Computed values

formula; space group; system; theory; result
Ca₂TaN₃; C2/m, no. 12; gap: HSE06, wavelength: 589, thickness: 500; r2SCAN with independent particles and HSE06's gap; high-frequency dielectric constant ε∞ in the independent-particle approximation 7.57
SrAs; P6̄2m, no. 189; -; r2SCAN+rVV10 with independent particles and r2SCAN+rVV10's gap; "high-frequency dielectric constant ε∞ in the independent-particle approximation 8.13; variation of the optical absorption onset with polarisation 0.17 eV"
Zn₂GaSbN₄; Pmn2₁, no. 31; gap: HSE06, wavelength: 589, thickness: 500; r2SCAN+D4 with independent particles and HSE06's gap; high-frequency dielectric constant ε∞ in the independent-particle approximation 5.73
K₄ZrSe₄; P4̄3m, no. 215; -; r2SCAN with independent particles and HSE06's gap; "high-frequency dielectric constant ε∞ in the independent-particle approximation 4.05; Abbe number Vd 11.3; variation of the optical absorption onset with polarisation 0.00 eV; linear absorption coefficient at a wavelength of 589 nm 0.00 per μm"